## Ca4Rh6InP6 in Im-3m
PBEsol, quasi-harmonic to first order results
mean linear thermal expansion at 300 K by PBEsol: 11.8 10⁻⁶/K
mean linear thermal expansion from 300 to 1000 K by PBEsol: 12.7 10⁻⁶/K
mean Grüneisen parameter at 300 K by PBEsol: 1.66
thermal pressure coefficient at 300 K by PBEsol: 3.77 MPa/K

## Tb2Mo2C3 in C2/m
PBEsol, quasi-harmonic to first order results
mean linear thermal expansion at 300 K by PBEsol: 5.6 10⁻⁶/K
mean linear thermal expansion from 300 to 1000 K by PBEsol: 6.5 10⁻⁶/K
mean Grüneisen parameter at 300 K by PBEsol: 1.20
thermal pressure coefficient at 300 K by PBEsol: 2.70 MPa/K